First-principles data

crystal & space group & theory & result \\
\hline
Al$_{2}$CoIr$_{2}$MnV$_{2}$ & P$\bar{4}$m2, #115 & DFT (r2SCAN) & average QTAIM atomic volume of V 9.4 Å³; average QTAIM atomic volume of Mn 12.5 Å³; average QTAIM atomic volume of Co 13.6 Å³; average QTAIM atomic volume of Ir 25.0 Å³; average QTAIM atomic volume of Al 5.3 Å³ \\
Ba2Ca3Bi4 & P21/c & hybrid DFT (HSE06) & theoretical band gap 0.56 eV \\